Simulation summary

We ran r²SCAN+rVV10 on amorphous Sn77Ge23 oxide (remark: a learned potential made the glass) and found that its S<sub>vib</sub> at T = 300 K is 2.33 k_B per atom and its vibrational zero-point energy is 71.2 meV per atom.
We ran r²SCAN+rVV10 on non-crystalline Ge<sub>24</sub>Sb<sub>38</sub>Se<sub>38</sub> (remark: a learned potential made the glass) and found that its S<sub>vib</sub> at T = 300 K is 5.17 k_B per atom and its vibrational zero-point energy is 23.6 meV per atom.
When a-Mo<sub>0.8</sub>Si<sub>0.2</sub> is calculated with DFT-r2SCAN (remark: a learned potential made the glass), the S<sub>vib</sub> at T = 300 K is 3.63 k_B per atom and the vibrational zero-point energy is 37.3 meV per atom.
We ran r²SCAN+rVV10 on non-crystalline Ge<sub>32</sub>Sb<sub>15</sub>Se<sub>28</sub>Te<sub>25</sub> (remark: a learned potential made the glass) and found that its S<sub>vib</sub> at T = 300 K is 5.32 k_B per atom and its vibrational zero-point energy is 22.4 meV per atom.
We ran r²SCAN+rVV10 on amorphous Si67B28P5 oxide (remark: a learned potential made the glass) and found that its S<sub>vib</sub> at T = 300 K is 1.67 k_B per atom and its vibrational zero-point energy is 111 meV per atom.
We ran r²SCAN+rVV10 on amorphous As24Sb7Se69 (remark: a learned potential made the glass) and found that its S<sub>vib</sub> at T = 300 K is 5.21 k_B per atom and its vibrational zero-point energy is 24.7 meV per atom.
We ran DFT-r2SCAN on non-crystalline Mo<sub>0.6</sub>B<sub>0.4</sub> (remark: a learned potential made the glass) and found that its S<sub>vib</sub> at T = 300 K is 2.65 k_B per atom and its vibrational zero-point energy is 60.0 meV per atom.
We ran r²SCAN+rVV10 on non-crystalline Ta<sub>0.57</sub>Zr<sub>0.43</sub>O<sub>2.285</sub> (remark: a learned potential made the glass) and found that its S<sub>vib</sub> at T = 300 K is 2.37 k_B per atom and its vibrational zero-point energy is 70.5 meV per atom.
When non-crystalline As<sub>9</sub>Ge<sub>11</sub>P<sub>12</sub>Se<sub>68</sub> is calculated with r²SCAN+rVV10 (remark: a learned potential made the glass), the S<sub>vib</sub> at T = 300 K is 4.79 k_B per atom and the vibrational zero-point energy is 29.9 meV per atom.
When non-crystalline As<sub>39</sub>Se<sub>52</sub>Te<sub>9</sub> is calculated with r²SCAN+rVV10 (remark: a learned potential made the glass), the S<sub>vib</sub> at T = 300 K is 5.15 k_B per atom and the vibrational zero-point energy is 25.1 meV per atom.
When amorphous W48Zr38Al14 is calculated with DFT-r2SCAN (remark: a learned potential made the glass), the S<sub>vib</sub> at T = 300 K is 4.32 k_B per atom and the vibrational zero-point energy is 29.5 meV per atom.
We ran r²SCAN+rVV10 on non-crystalline H<sub>0.3</sub>B<sub>0.29</sub>N<sub>0.21</sub>Si<sub>0.2</sub> (1.978 g/cm3) (remark: a learned potential made the glass) and found that its S<sub>vib</sub> at T = 300 K is 1.103 k_B per atom and its vibrational zero-point energy is 155 meV per atom.
When non-crystalline As<sub>5</sub>Se<sub>95</sub> is calculated with r²SCAN+rVV10 (remark: a learned potential made the glass), the S<sub>vib</sub> at T = 300 K is 5.39 k_B per atom and the vibrational zero-point energy is 24.2 meV per atom.
When non-crystalline Si<sub>0.66</sub>B<sub>0.34</sub>O<sub>1.83</sub> is calculated with r²SCAN+rVV10 (remark: a learned potential made the glass), the S<sub>vib</sub> at T = 300 K is 1.68 k_B per atom and the vibrational zero-point energy is 113 meV per atom.
When non-crystalline La<sub>0.52</sub>Al<sub>0.48</sub>O<sub>x</sub>N<sub>y</sub> (N/(N+O) = 0.18) is calculated with r²SCAN+rVV10 (remark: a learned potential made the glass), the S<sub>vib</sub> at T = 300 K is 2.48 k_B per atom and the vibrational zero-point energy is 69.1 meV per atom.
We ran DFT-r2SCAN on a-Al<sub>14</sub>B<sub>12</sub>W<sub>68</sub>Zr<sub>6</sub> (remark: a learned potential made the glass) and found that its S<sub>vib</sub> at T = 300 K is 3.82 k_B per atom and its vibrational zero-point energy is 39.2 meV per atom.
We ran r²SCAN+rVV10 on non-crystalline In<sub>0.87</sub>Zn<sub>0.13</sub>O<sub>1.435</sub> (remark: a learned potential made the glass) and found that its S<sub>vib</sub> at T = 300 K is 2.73 k_B per atom and its vibrational zero-point energy is 59.1 meV per atom.
We ran r²SCAN+rVV10 on non-crystalline Al<sub>0.64</sub>La<sub>0.18</sub>Y<sub>0.18</sub>O<sub>1.5</sub> (remark: a learned potential made the glass) and found that its S<sub>vib</sub> at T = 300 K is 2.07 k_B per atom and its vibrational zero-point energy is 78.0 meV per atom.
When a-Ni<sub>78</sub>P<sub>14</sub>W<sub>8</sub> is calculated with DFT-r2SCAN (remark: a learned potential made the glass), the S<sub>vib</sub> at T = 300 K is 3.51 k_B per atom and the vibrational zero-point energy is 38.9 meV per atom.
When non-crystalline Zn<sub>0.57</sub>Mg<sub>0.2</sub>Ga<sub>0.14</sub>Al<sub>0.09</sub>O<sub>1.115</sub> is calculated with r²SCAN+rVV10 (remark: a learned potential made the glass), the S<sub>vib</sub> at T = 300 K is 2.48 k_B per atom and the vibrational zero-point energy is 65.8 meV per atom.
We ran r²SCAN+rVV10 on amorphous Zn40B24Ge18Si18 oxide (remark: a learned potential made the glass) and found that its S<sub>vib</sub> at T = 300 K is 2.14 k_B per atom and its vibrational zero-point energy is 90.0 meV per atom.
When non-crystalline Si<sub>0.54</sub>Al<sub>0.31</sub>P<sub>0.15</sub>O<sub>1.92</sub> is calculated with r²SCAN+rVV10 (remark: a learned potential made the glass), the S<sub>vib</sub> at T = 300 K is 1.73 k_B per atom and the vibrational zero-point energy is 102 meV per atom.
We ran r²SCAN+rVV10 on non-crystalline Si<sub>0.56</sub>B<sub>0.25</sub>Ge<sub>0.1</sub>Li<sub>0.09</sub>O<sub>1.74</sub> (remark: a learned potential made the glass) and found that its S<sub>vib</sub> at T = 300 K is 1.74 k_B per atom and its vibrational zero-point energy is 106 meV per atom.
When non-crystalline Se<sub>29</sub>Si<sub>9</sub>Te<sub>62</sub> is calculated with r²SCAN+rVV10 (remark: a learned potential made the glass), the S<sub>vib</sub> at T = 300 K is 5.62 k_B per atom and the vibrational zero-point energy is 22.9 meV per atom.
When non-crystalline B<sub>0.52</sub>N<sub>0.21</sub>H<sub>0.17</sub>Si<sub>0.1</sub> (1.729 g/cm3) is calculated with r²SCAN+rVV10 (remark: a learned potential made the glass), the S<sub>vib</sub> at T = 300 K is 1.040 k_B per atom and the vibrational zero-point energy is 145 meV per atom.
We ran r²SCAN+rVV10 on non-crystalline As<sub>39</sub>Ge<sub>9</sub>Se<sub>52</sub> (remark: a learned potential made the glass) and found that its S<sub>vib</sub> at T = 300 K is 4.88 k_B per atom and its vibrational zero-point energy is 27.3 meV per atom.
When non-crystalline Zn<sub>0.56</sub>Hf<sub>0.24</sub>Zr<sub>0.11</sub>In<sub>0.09</sub>O<sub>1.395</sub> is calculated with r²SCAN+rVV10 (remark: a learned potential made the glass), the S<sub>vib</sub> at T = 300 K is 2.71 k_B per atom and the vibrational zero-point energy is 61.2 meV per atom.
We ran r²SCAN+rVV10 on amorphous 57.1HfO2-25Ta2O5-17.9La2O3 (mol%) (remark: a learned potential made the glass) and found that its S<sub>vib</sub> at T = 300 K is 2.59 k_B per atom and its vibrational zero-point energy is 65.8 meV per atom.
We ran DFT-r2SCAN on a-Ni<sub>0.8</sub>Al<sub>0.2</sub> (remark: a learned potential made the glass; some cells are partly ordered) and found that its S<sub>vib</sub> at T = 300 K is 3.46 k_B per atom and its vibrational zero-point energy is 39.4 meV per atom.
We ran r²SCAN+rVV10 on non-crystalline Si<sub>0.62</sub>B<sub>0.27</sub>Ba<sub>0.11</sub>O<sub>x</sub>N<sub>y</sub> (N/(N+O) = 0.19) (remark: a learned potential made the glass) and found that its S<sub>vib</sub> at T = 300 K is 1.78 k_B per atom and its vibrational zero-point energy is 107 meV per atom.
When amorphous Ge31Sb30Se34S5 is calculated with r²SCAN+rVV10 (remark: a learned potential made the glass), the S<sub>vib</sub> at T = 300 K is 5.00 k_B per atom and the vibrational zero-point energy is 25.2 meV per atom.
We ran DFT-r2SCAN on a-Co<sub>84</sub>Ta<sub>16</sub> (remark: a learned potential made the glass; some cells are partly ordered) and found that its S<sub>vib</sub> at T = 300 K is 3.79 k_B per atom and its vibrational zero-point energy is 34.3 meV per atom.